First-principles data

DFT-r2SCAN predicts that GaI3Cl6 in R-3, no. 148 has a field gradient Vzz at Cl of 18.62 10²¹ V/m², an asymmetry η of the gradient at Cl of 0.94, a quadrupole resonance frequency of ³⁵Cl of 20.93 MHz and a quadrupole coupling of ³⁵Cl of 36.78 MHz.

DFT-r2SCAN predicts that NO3Cl in P21/m has a field gradient Vzz at Cl of 60.22 10²¹ V/m², an asymmetry η of the gradient at Cl of 0.05, a quadrupole resonance frequency of ³⁵Cl of 59.50 MHz and a quadrupole coupling of ³⁵Cl of 118.96 MHz.